{"compound": "orthorhombic WMo₂", "space_group": "No. 63", "method": "r2SCAN meta-GGA", "energy above hull [meV/atom]": 7, "cohesive energy [eV/atom]": 6.41, "states at Fermi level [per eV per atom]": 0.48, "unenhanced Sommerfeld coefficient [mJ/(mol K²)]": 3.36, "density [g/cm³]": 13.23, "formation energy with spin-orbit coupling [eV/atom]": 0.009}
{"compound": "monoclinic Ru₂PdPt₈", "space_group": "No. 12", "method": "r2SCAN meta-GGA", "energy above hull [meV/atom]": 10, "cohesive energy [eV/atom]": 5.66, "states at Fermi level [per eV per atom]": 1.24, "unenhanced Sommerfeld coefficient [mJ/(mol K²)]": 32.1, "density [g/cm³]": 18.89, "formation energy with spin-orbit coupling [eV/atom]": -0.014}
{"compound": "orthorhombic V₁₂Zn₃Al", "space_group": "No. 47", "method": "r2SCAN meta-GGA", "energy above hull [meV/atom]": 42, "cohesive energy [eV/atom]": 4.07, "states at Fermi level [per eV per atom]": 0.95, "unenhanced Sommerfeld coefficient [mJ/(mol K²)]": 36.0, "density [g/cm³]": 6.27}
{"compound": "trigonal Ti₆NbMo₂", "space_group": "No. 164", "method": "r2SCAN meta-GGA", "energy above hull [meV/atom]": 69, "cohesive energy [eV/atom]": 5.08, "states at Fermi level [per eV per atom]": 1.01, "unenhanced Sommerfeld coefficient [mJ/(mol K²)]": 21.33, "density [g/cm³]": 6.31}
{"compound": "hexagonal Ni₆RhIr", "space_group": "No. 187", "method": "r2SCAN meta-GGA", "energy above hull [meV/atom]": 35, "cohesive energy [eV/atom]": 5.03, "states at Fermi level [per eV per atom]": 1.36, "unenhanced Sommerfeld coefficient [mJ/(mol K²)]": 25.60, "density [g/cm³]": 11.62, "formation energy with spin-orbit coupling [eV/atom]": 0.025}
{"compound": "Sr3CaAl8", "space_group": "R3m", "method": "r2SCAN meta-GGA", "energy above hull [meV/atom]": 19, "cohesive energy [eV/atom]": 3.31, "states at Fermi level [per eV per atom]": 0.45, "unenhanced Sommerfeld coefficient [mJ/(mol K²)]": 12.8, "density [g/cm³]": 3.13}
{"compound": "BaPt3Ga2", "space_group": "P6/mmm", "method": "r2SCAN meta-GGA", "energy above hull [meV/atom]": 0.0, "cohesive energy [eV/atom]": 5.02, "states at Fermi level [per eV per atom]": 0.27, "unenhanced Sommerfeld coefficient [mJ/(mol K²)]": 3.90, "density [g/cm³]": 12.47, "formation energy with spin-orbit coupling [eV/atom]": -0.861}
{"compound": "monoclinic Cs₅Au₂", "space_group": "No. 15", "method": "r2SCAN meta-GGA", "energy above hull [meV/atom]": 29, "cohesive energy [eV/atom]": 1.65, "states at Fermi level [per eV per atom]": 0.61, "unenhanced Sommerfeld coefficient [mJ/(mol K²)]": 10.15, "density [g/cm³]": 4.20, "formation energy with spin-orbit coupling [eV/atom]": -0.161}